Simulation summary

With DFT (r2SCAN), we obtain for La3RhSi2 in No. 62 a first-neighbor distance r(Rh–Si) of 2.61 Å, a first-neighbor distance r(La–Rh) of 2.88 Å and a first-neighbor distance r(La–Si) of 3.03 Å. With DFT (r2SCAN), we obtain for Ba2NiAs2 in No. 68 a cell volume per atom of 28.4 A^3/atom. Calculations on La2PdAl10 in I4/mmm with DFT (r2SCAN) yield a mean atoms-in-molecules (AIM) charge on La of 1.36 e and a mean atoms-in-molecules (AIM) charge on Pd of -3.41 e. With DFT (r2SCAN), we obtain for zinc-blende AlP in No. 216 a ΔEf of -0.74 eV per atom. As measured, it has a formation enthalpy of -39.8 kcal/mol (298 K). With DFT (r2SCAN), we obtain for Ta5Ge3B in No. 193 a total DOS at the Fermi energy calculated with SOC of 0.43 per eV per atom. With AM05, we obtain for ZrTiZn2Cu2In2 in No. 115 a ΔEf of -0.11 eV per atom. With DFT (r2SCAN), we obtain for the InAl3P4(331) surface in No. 215 (remark: may be polar) a surface energy γ of 1.16 J/m2. With DFT (r2SCAN), we obtain for the (11-21) surface of CaIr3B2 in P6/mmm a work function of 4.18 eV. With DFT-PBEsol, we obtain for NbMoSiGe3 in No. 38 a power reflection coefficient at 589 nm of 56.55 %, a refractive index at 589 nm of 4.820, an extinction coefficient κ (λ = 589 nm) of 3.241, a refractive index at 193 nm of 1.860 and an extinction coefficient κ (λ = 193 nm) of 3.837. With r2SCAN+U, we obtain for MnCrTi(PO4)3 in R3c (at 600 K) a phonon frequency below which 50% of the heat is carried of 58 cm-1 and a phonon frequency below which 90% of the heat is carried of 240 cm-1. Calculations on the 193Ir Mössbauer spectrum of Hf2MnCoIr2Al2 in No. 115 with DFT (r2SCAN) yield an average isomer shift relative to Ir metal of 1.03 mm/s. With LDA (VWN), we obtain for LuZr3 in No. 25 (remark: doubtful: the average over energy may be far from the value at the Fermi level itself, and can even change the other way) a N(E) within ~0.2 eV of EF of 0.948 states/eV per atom and an average Fermi velocity of 2.548 10⁵ m/s. Calculations on Sb in place of Si at the interface of SiO2 on Si(110), abrupt model (1.59×10¹⁴ per cm²) with DFT (r2SCAN) (remark: a nearly equal site gives another shift; an idealized interface; this method failed its lab check) yield a segregation energy from bulk Si of 0.01 eV. Calculations on a-Ge14Te34Se30S22 with r2SCAN+rVV10 (remark: a learned potential made the glass; this method failed its lab check; its conductivities tend to be low) yield a kAF (T = 300 K) of 0.128 W/mK and a coefficient of thermal diffusivity at 300 K of 0.104 mm²/s. With DFT (r2SCAN), we obtain for half-Heusler TiRhBi (remark: signs depend on the cell's orientation) a piezoelectric stress coefficient e14 of -1.22 C m⁻². Calculations on Na(110) on a rock salt-type NbC(001) substrate with r2SCAN+rVV10 yield a reversible work per unit area to separate the interface into two free surfaces of 1.01 J/m2, an adhesion energy Wad (capped at twice the metal's surface energy) of 0.53 J/m2, a contact angle (CA) of 0 degrees and an equilibrium interface separation deq of 2.54 Å. With DFT (r2SCAN), we obtain for the (001) surface of Y2IrGe2 in C2/m (ending in YGe over YIr) a work function of 3.46 eV. With r2SCAN with HSE06 band edges, we obtain for the point defect Li_Zn in ZnSc2S4 in No. 227 (growth conditions most conducive to defect formation) a formation energy (charge 0, Fermi level at VBM) of 1.15 eV and a formation energy (charge -1, Fermi level at VBM) of 1.20 eV. Calculations on Y5Sc in No. 65 with DFT (r2SCAN) yield a magnetic Curie temperature of 640 K, a T_MFA of 835 K, a paramagnetic Curie temperature θp of 826 K and a bandwidth of spin-wave excitations of 1230 meV. Calculations on LiAg5F8 in No. 5 with DFT (r2SCAN) yield a maximum integrated spin magnetization within an atomic sphere of 0.44 μ_B, a mean spin splitting ⟨ΔEs⟩ of the filled bands (topmost 1 eV) of 0.018 eV, a mean spin-splitting energy over the first 1 eV of the unoccupied bands of 0.038 eV and a relative energy of the lowest-lying non-altermagnetic spin structure (lowest altermagnet taken as zero) of 0.4 meV per magnetic atom. With DFT (r2SCAN), we obtain for BaAuGa2Sn in No. 44 a number of electrons in occupied 5p states per Ba atom of 5.9, a centre of gravity of the occupied Ba 5p states with respect to the Fermi energy of -13.63 eV, a number of electrons in occupied 5d states per Au atom of 9.6, a centre of gravity of the occupied Au 5d states with respect to the Fermi energy of -5.00 eV, a number of electrons in occupied 4s states per Ga atom of 1.4 and a centre of gravity of the occupied Ga 4s states with respect to the Fermi energy of -5.86 eV. With DFT (r2SCAN), we obtain for CaCo2Ga5 in No. 71 a free-carrier plasma energy without interband screening of 4.18 eV, a lowest principal unscreened plasma frequency of 3.74 eV, a lowest plasmon frequency of 14.06 eV, a plasmonic quality factor −ε1/ε2 at 633 nm of 0.09, a fraction of incident sunlight absorbed by an opaque specimen of 42 % and a VLT (10 nm film) of 31 %. Calculations on LaPd3Si2 in C2/m with DFT (r2SCAN) yield a mean atoms-in-molecules (AIM) charge on La of 1.60 e, a mean atoms-in-molecules (AIM) charge on Pd of -0.66 e and a mean atoms-in-molecules (AIM) charge on Si of 0.19 e. With DFT (r2SCAN), we obtain for U3Si in No. 71 (NM calculation) a ΔEf of -0.17 eV per atom. In the lab, U3Si (I4/mcm) shows a formation enthalpy of -22 kcal/mol (298 K).